First-principles data

monoclinic TiSi$_2$O$_6$ (space group C2/c, No. 15) | r2SCAN | isochoric molar heat capacity at 50 K: 12.6 J/(mol K) | isochoric molar heat capacity at 100 K: 45.0 J/(mol K) | isochoric molar heat capacity at 200 K: 103.5 J/(mol K) | isochoric molar heat capacity at 298 K: 140.4 J/(mol K) | isochoric molar heat capacity at 600 K: 192.6 J/(mol K) | isochoric molar heat capacity at 1000 K: 211.5 J/(mol K)